DFT results

tetragonal ZnCdPt₂Li₄ (space group P4̄m2) by r2SCAN => V_zz(Cd) -2.34 ×10²¹ V/m², EFG asymmetry (Cd) 0.00, V_zz(Zn) 0.35 ×10²¹ V/m², EFG asymmetry (Zn) 0.00, modulus of the zinc nuclear quadrupole coupling e²Qq/h 1.02 MHz, highest Zn NQR frequency 0.306 MHz